DFT results

D022-Mn$_3$Ga; DFT-LDA; volume of the conventional unit cell (Z = 2) 90.54 Å³
wurtzite CuCl (No. 186); DFT (PBEsol); unit cell volume 74.88 Å³; number of formula units Z 2
Mg$_3$Zr$_9$C$_2$N$_{10}$ (No. 157); DFT (r2SCAN); volume of the unit cell 293.0 Å³; number of formula units Z 1
BaLaZn$_3$In (No. 156); DFT (PBEsol); unit cell volume 155.3 Å³; number of formula units Z 1; volume per atom 25.88 Å³
NiPtCd$_2$Al$_8$ (No. 10); MACE-MPA-0 (machine-learned potential); conventional cell volume 222.8 Å³; number of formula units Z 1
Pt$_6$GaAs (No. 123); DFT (r2SCAN); unit-cell volume 122.6 Å³; number of formula units Z 1
L12 PdPt$_3$; PET-OMat-S (machine-learned potential); cell volume V (Z = 1) 61.96 Å³
RuPt$_2$Zn (No. 119); DFT (r2SCAN); conventional cell volume 114.9 Å³; number of atoms in the cell 8
AlRhO3 (R3c); hybrid DFT (HSE06); volume of the conventional unit cell (hexagonal axes) 283.8 Å³; number of atoms in the cell 30
KCe$_2$Cl$_6$ (No. 15); r²SCAN+U; cell volume 1198 Å³; number of atoms in the cell 36
TiGeO4 (I-4); SevenNet-l3i5 (machine-learned potential); unit-cell volume (12 atoms) 261.2 Å³
BaPdRuGe2 (I-4m2); DFT (PBEsol); volume of the conventional unit cell (Z = 2) 207.5 Å³; volume per atom 20.75 Å³
Sn5Si (P-62m); AM05; unit-cell volume 146.0 Å³; number of atoms in the cell 6
In2GeTe4 (I-42m); r²SCAN+rVV10; cell volume V (Z = 2) 500.2 Å³
YFeCu (No. 74); DFT (PBE); cell volume (12 atoms) 198.2 Å³
ZnSiN$_2$ (No. 187); PBE+D3(BJ); volume of the unit cell (4 atoms) 46.07 Å³